Computed values

Calculations on monoclinic EuTh4As5 (C2/m, no. 12) with r2SCAN+rVV10 yield an energy above the hull (EAH) of 3 meV/atom, a cohesive energy (E_coh) of 5.94 eV/atom, a density of states at the Fermi level of 0.51 per eV per atom, a Sommerfeld constant without mass enhancement of 11.9 mJ/(mol K²), a ρ of 8.91 g/cm3 and a ΔEf with SOC of -1.632 eV/atom. Calculations on ScAu2Si (Cmcm) with r2SCAN yield an energy above the hull (EAH) of 56 meV/atom, a cohesive energy (E_coh) of 4.48 eV/atom, a density of states at the Fermi level of 0.35 per eV per atom, a Sommerfeld constant without mass enhancement of 3.32 mJ/(mol K²), a ρ of 11.07 g/cm3 and a ΔEf with SOC of -0.629 eV/atom. Calculations on tetragonal Hf2ZrZn3 (P4/mmm, no. 123) with r2SCAN yield an energy above the hull (EAH) of 22 meV/atom, a cohesive energy (E_coh) of 4.07 eV/atom, a density of states at the Fermi level of 0.19 per eV per atom, a Sommerfeld constant without mass enhancement of 2.64 mJ/(mol K²), a ρ of 9.98 g/cm3 and a ΔEf with SOC of -0.267 eV/atom. Calculations on monoclinic FePd6Ag3 (P2_1/m, no. 11) with r2SCAN yield an energy above the hull (EAH) of 18 meV/atom, a cohesive energy (E_coh) of 3.88 eV/atom, a density of states at the Fermi level of 0.50 per eV per atom, a Sommerfeld constant without mass enhancement of 11.8 mJ/(mol K²) and a ρ of 10.97 g/cm3. With r2SCAN, we obtain for orthorhombic Y6Pt2Zn (Immm, no. 71) an energy above the hull (EAH) of 40 meV/atom, a cohesive energy (E_coh) of 4.89 eV/atom, a density of states at the Fermi level of 0.94 per eV per atom, a Sommerfeld constant without mass enhancement of 19.98 mJ/(mol K²), a ρ of 7.01 g/cm3 and a ΔEf with SOC of -0.712 eV/atom. Calculations on tetragonal Mg2FeRh5Si2 (P4/mbm, no. 127) with r2SCAN yield an energy above the hull (EAH) of 74 meV/atom, a cohesive energy (E_coh) of 5.10 eV/atom, a density of states at the Fermi level of 0.24 per eV per atom, a Sommerfeld constant without mass enhancement of 5.7 mJ/(mol K²) and a ρ of 7.74 g/cm3. Calculations on orthorhombic RaEuTa2O7 (Immm, no. 71) with r2SCAN yield an energy above the hull (EAH) of 0.0 meV/atom, a cohesive energy (E_coh) of 6.88 eV/atom, a density of states at the Fermi level of 0.27 per eV per atom, a Sommerfeld constant without mass enhancement of 7.2 mJ/(mol K²), a ρ of 8.71 g/cm3 and a ΔEf with SOC of -3.292 eV/atom. With r2SCAN, we obtain for orthorhombic BaCaGe3 (Cmcm, no. 63) an energy above the hull (EAH) of 59 meV/atom, a cohesive energy (E_coh) of 3.77 eV/atom, a density of states at the Fermi level of 0.37 per eV per atom, a Sommerfeld constant without mass enhancement of 4.40 mJ/(mol K²) and a ρ of 4.80 g/cm3. With r2SCAN, we obtain for rhombohedral Pr2Co14Al3 (R-3m, no. 166) an energy above the hull (EAH) of 123 meV/atom, a density of states at the Fermi level of 0.98 per eV per atom, a Sommerfeld constant without mass enhancement of 43.9 mJ/(mol K²), a ρ of 7.67 g/cm3 and a net moment of the non-4f electrons of 21.71 μB per formula unit. Calculations on orthorhombic AuAsTe (Ima2, no. 46) with r2SCAN+rVV10 yield an energy above the hull (EAH) of 74 meV/atom, a cohesive energy (E_coh) of 3.11 eV/atom, a density of states at the Fermi level of 0.31 per eV per atom, a Sommerfeld constant without mass enhancement of 2.19 mJ/(mol K²), a ρ of 8.64 g/cm3 and a ΔEf with SOC of 0.017 eV/atom. With r2SCAN, we obtain for Hf3Zr3AlBi2 (P-62m) an energy above the hull (EAH) of 0.0 meV/atom, a cohesive energy (E_coh) of 5.36 eV/atom, a density of states at the Fermi level of 0.20 per eV per atom, a Sommerfeld constant without mass enhancement of 4.23 mJ/(mol K²), a ρ of 10.22 g/cm3 and a ΔEf with SOC of -0.413 eV/atom. With r2SCAN, we obtain for orthorhombic Pt5Cu2Ga (Pbam, no. 55) an energy above the hull (EAH) of 16 meV/atom, a cohesive energy (E_coh) of 5.20 eV/atom, a density of states at the Fermi level of 0.56 per eV per atom, a Sommerfeld constant without mass enhancement of 10.48 mJ/(mol K²), a ρ of 17.12 g/cm3 and a ΔEf with SOC of -0.297 eV/atom. With r2SCAN, we obtain for monoclinic La6CoAu2N (P2_1/c, no. 14) an energy above the hull (EAH) of 78 meV/atom, a cohesive energy (E_coh) of 4.63 eV/atom, a density of states at the Fermi level of 0.92 per eV per atom, a Sommerfeld constant without mass enhancement of 21.7 mJ/(mol K²), a ρ of 7.90 g/cm3 and a ΔEf with SOC of -0.655 eV/atom. With r2SCAN, we obtain for tetragonal MgAu12In3 (P4/mmm, no. 123) an energy above the hull (EAH) of 27 meV/atom, a cohesive energy (E_coh) of 3.31 eV/atom, a density of states at the Fermi level of 0.32 per eV per atom, a Sommerfeld constant without mass enhancement of 12.0 mJ/(mol K²), a ρ of 15.64 g/cm3 and a ΔEf with SOC of -0.185 eV/atom. Calculations on Ti4Mn3Ru (P4/mmm) with r2SCAN yield an energy above the hull (EAH) of 0.0 meV/atom, a cohesive energy (E_coh) of 4.65 eV/atom, a density of states at the Fermi level of 0.67 per eV per atom, a Sommerfeld constant without mass enhancement of 12.56 mJ/(mol K²) and a ρ of 6.79 g/cm3. With r2SCAN, we obtain for orthorhombic YScNi2Al4 (Amm2, no. 38) an energy above the hull (EAH) of 14 meV/atom, a cohesive energy (E_coh) of 4.65 eV/atom, a density of states at the Fermi level of 0.41 per eV per atom, a Sommerfeld constant without mass enhancement of 7.68 mJ/(mol K²) and a ρ of 4.46 g/cm3. With r2SCAN, we obtain for orthorhombic Nb12ZnSn3 (Pmmm, no. 47) an energy above the hull (EAH) of 35 meV/atom, a cohesive energy (E_coh) of 5.69 eV/atom, a density of states at the Fermi level of 1.44 per eV per atom, a Sommerfeld constant without mass enhancement of 54.4 mJ/(mol K²), a ρ of 8.73 g/cm3 and a ΔEf with SOC of -0.159 eV/atom. With r2SCAN+rVV10, we obtain for monoclinic Y6Ge2SiSe3 (C2/m, no. 12) an energy above the hull (EAH) of 24 meV/atom, a cohesive energy (E_coh) of 5.53 eV/atom, a density of states at the Fermi level of 0.14 per eV per atom, a Sommerfeld constant without mass enhancement of 4.1 mJ/(mol K²) and a ρ of 5.28 g/cm3. With r2SCAN, we obtain for tetragonal La8Mg (I4/mmm, no. 139) an energy above the hull (EAH) of 39 meV/atom, a cohesive energy (E_coh) of 3.68 eV/atom, a density of states at the Fermi level of 1.36 per eV per atom, a Sommerfeld constant without mass enhancement of 28.80 mJ/(mol K²) and a ρ of 5.90 g/cm3. Calculations on BaLa2Cu6 (P6/mmm) with r2SCAN yield an energy above the hull (EAH) of 54 meV/atom, a cohesive energy (E_coh) of 3.79 eV/atom, a density of states at the Fermi level of 0.57 per eV per atom, a Sommerfeld constant without mass enhancement of 12.06 mJ/(mol K²) and a ρ of 6.76 g/cm3. Calculations on tetragonal Sr2Ag4GeSb3 (P-4m2, no. 115) with r2SCAN+rVV10 yield an energy above the hull (EAH) of 65 meV/atom, a cohesive energy (E_coh) of 3.36 eV/atom, a density of states at the Fermi level of 0.24 per eV per atom, a Sommerfeld constant without mass enhancement of 5.7 mJ/(mol K²), a ρ of 7.05 g/cm3 and a ΔEf with SOC of -0.458 eV/atom. With r2SCAN, we obtain for orthorhombic V2Fe3Al3 (Immm, no. 71) an energy above the hull (EAH) of 64 meV/atom, a cohesive energy (E_coh) of 4.48 eV/atom, a density of states at the Fermi level of 0.50 per eV per atom, a Sommerfeld constant without mass enhancement of 9.36 mJ/(mol K²) and a ρ of 5.67 g/cm3. With r2SCAN, we obtain for CaIrGaSn (C2/m) an energy above the hull (EAH) of 17 meV/atom, a cohesive energy (E_coh) of 4.47 eV/atom, a density of states at the Fermi level of 0.41 per eV per atom, a Sommerfeld constant without mass enhancement of 3.88 mJ/(mol K²), a ρ of 8.38 g/cm3 and a ΔEf with SOC of -0.636 eV/atom. With r2SCAN, we obtain for hexagonal Ta4GaAlB2 (P-6m2, no. 187) an energy above the hull (EAH) of 96 meV/atom, a cohesive energy (E_coh) of 6.86 eV/atom, a density of states at the Fermi level of 0.21 per eV per atom, a Sommerfeld constant without mass enhancement of 4.08 mJ/(mol K²), a ρ of 11.71 g/cm3 and a ΔEf with SOC of -0.537 eV/atom.